First-principles data

Formula	Space group	Functional	Result
Sn3Si3N8	Pm, monoclinic	r2SCAN	conventional cell volume 185.7 Å³; number of formula units Z 1; volume per atom 13.26 Å³
NiSc2O4	P4_122, tetragonal	r²SCAN+U	volume of the conventional unit cell 327.0 Å³; number of atoms in the cell 28; volume per atom 11.68 Å³
AgHf23N12	Pmm2, orthorhombic	PBEsol	volume of the unit cell (36 atoms) 544.0 Å³
In2Al3Sb2As3	R3m, rhombohedral	r2SCAN	cell volume (hexagonal axes) 827.4 Å³; number of formula units Z 3
Sc2HfSe4	Cmmm, orthorhombic	PET-OMat-S (machine-learned potential)	unit cell volume (Z = 2) 316.7 Å³; volume per atom 22.62 Å³
AgAuIr2O4	R-3m, rhombohedral	vdW-DF3-opt2	volume of the unit cell (hexagonal axes, 24 atoms) 319.0 Å³; volume per atom 13.29 Å³
Al5As2	P-4m2	r2SCAN	volume of the unit cell (Z = 3) 417.3 Å³
orthorhombic perovskite barium metaplumbate	-	LDA	unit cell volume 312.4 Å³; number of formula units Z 4
tin disulfide	R-3m, rhombohedral	rev-vdW-DF2	unit cell volume (hexagonal axes) 416.8 Å³; number of formula units Z 6
Bi3Te2	R-3m, rhombohedral	r²SCAN+rVV10	cell volume V (hexagonal axes, 15 atoms) 512.7 Å³
NaAcO2	Pnma, orthorhombic	r2SCAN	volume of the conventional unit cell 282.4 Å³; number of formula units Z 4
Sn3Si2Ge4C3	Cm	r2SCAN	conventional cell volume 450.6 Å³; number of formula units Z 2
Ta2VCo3	R-3m, rhombohedral	HSE06	conventional cell volume (hexagonal axes, 18 atoms) 230.8 Å³
Cu9Ge	P1	r2SCAN	volume of the unit cell 353.4 Å³; number of atoms in the cell 30
Na2TiO3	Pca2_1, orthorhombic	r2SCAN	cell volume (24 atoms) 373.0 Å³
SrCu3Si2	Cmcm, orthorhombic	r2SCAN	cell volume V (24 atoms) 390.0 Å³
lithium indium diselenide	R-3m, rhombohedral	PBEsol+D3	unit cell volume (hexagonal axes, Z = 3) 249.2 Å³
LaFe2AsN	Cmcm, orthorhombic	r2SCAN	volume of the unit cell (Z = 4) 309.2 Å³; volume per atom 15.46 Å³
Rh2ZrS5	P-1, triclinic	r²SCAN+rVV10	unit cell volume (Z = 2) 307.5 Å³
vanadium disilicide	I4/mmm, tetragonal	PBE	cell volume V 77.04 Å³; number of atoms in the cell 6
SrAgTeF	P4/nmm	PBEsol	volume of the conventional unit cell (8 atoms) 174.8 Å³
Mn5CoPd3Pt	P4mm, tetragonal	MACE-MPA-0 (machine-learned potential)	unit-cell volume 145.9 Å³; number of formula units Z 1
β-nickel hydroxide	-	r²SCAN+U+rVV10	cell volume 37.80 Å³; number of formula units Z 1
scandium tantalate	I-4m2, tetragonal	MACE-MPA-0+D3(BJ) (machine-learned potential)	volume of the conventional unit cell 159.6 Å³; number of atoms in the cell 12
Sn2Si3Ge3	Pm, monoclinic	PBEsol	unit cell volume 195.8 Å³; number of atoms in the cell 8
AgBr2	C2/c, monoclinic	HSEsol	unit cell volume 664.1 Å³; number of atoms in the cell 24
fcc titanium	-	GFN1-xTB (tight binding)	conventional cell volume (4 atoms) 73.20 Å³
SiGe5	Imm2	LDA	unit cell volume (12 atoms) 256.9 Å³
ε-gallium selenide	-	LDA	volume of the unit cell (8 atoms) 189.5 Å³
low cristobalite (silica)	-	MACE-MPA-0 (machine-learned potential)	unit cell volume 186.1 Å³; number of atoms in the cell 12; volume per atom 15.51 Å³
SrAuAl2Ge	I4mm, tetragonal	BEEF-vdW	cell volume V 215.6 Å³; number of formula units Z 2
Ba4Sb2O	I4mm, tetragonal	r²SCAN+rVV10	volume of the conventional unit cell (Z = 2) 504.3 Å³; volume per atom 36.02 Å³